[the study of adsorption in HSE06+D4 (starting from r2SCAN's structures)] C3Hf4(0001) surface (R-3m): adsorption energy E_ads of CO calculated using HSE06 with the D4 dispersion correction = -3.36 eV
[the study of adsorption in HSE06+D4 (starting from r2SCAN's structures)] ordered Mg0.25Zn0.75S(100) surface (P-43m): adsorption energy E_ads of CO calculated using HSE06 with the D4 dispersion correction = -0.29 eV